Calculated properties

Cd8S6TeSe in Pm / DFT (PBEsol) / lowest optical phonon at the zone centre (negative if imaginary) 34.79 cm⁻¹
CaSn2Se3 in Immm, +0.75% [001]/[010] shear strain / hybrid DFT (HSE06) (remark: doubtful: the cell may not be fully relaxed) / lowest optical phonon at the zone centre (negative if imaginary) -41.05 cm⁻¹